First-principles data

HSE06 predicts that Ag replacing In in melt-quenched amorphous In2O3 (remark: this method failed its lab check; a learned potential made the glass; often metastable) has a standard deviation over sites of the transition level above valence band (-1/-2) of 0.31 eV.
HSE06 gives interstitial C in amorphous LaAlO3 (remark: this method failed its lab check; a learned potential made the glass) a standard deviation over sites of the transition level above valence band (+4/+3) of 0.30 eV, a standard deviation over sites of the transition level above valence band (+3/+2) of 0.43 eV, a standard deviation over sites of the transition level above valence band (+2/+1) of 0.32 eV, a standard deviation over sites of the transition level above valence band (0/-1) of 0.26 eV, a standard deviation over sites of the transition level above valence band (-1/-2) of 0.15 eV and a standard deviation over sites of the transition level above valence band (-2/-3) of 0.40 eV.
HSE06 predicts that P replacing Si in melt-quenched amorphous HfSiO4 (remark: this method failed its lab check; a learned potential made the glass) has a standard deviation over sites of the transition level above valence band (+1/0) of 0.19 eV, a standard deviation over sites of the transition level above valence band (0/-1) of 0.65 eV and a standard deviation over sites of the transition level above valence band (+1/-1) of 0.33 eV.
HSE06 predicts that Ge replacing Ga in melt-quenched amorphous Ga2O3 (remark: this method failed its lab check; a learned potential made the glass; often metastable) has a standard deviation over sites of the transition level above valence band (+1/0) of 0.33 eV.
HSE06 gives Al replacing Nb in melt-quenched amorphous Nb2O5 (remark: this method failed its lab check; a learned potential made the glass) a standard deviation over sites of the transition level above valence band (0/-1) of 0.18 eV, a standard deviation over sites of the transition level above valence band (-1/-2) of 0.17 eV and a standard deviation over sites of the transition level above valence band (0/-2) of 0.13 eV.
HSE06 gives antisite O on the N site in melt-quenched amorphous Si4N2O5 (remark: this method failed its lab check in oxides; a learned potential made the glass; HSE06 spreads holes too much in silica) a standard deviation over sites of the transition level above valence band (+1/0) of 0.42 eV and a standard deviation over sites of the transition level above valence band (0/-1) of 0.64 eV.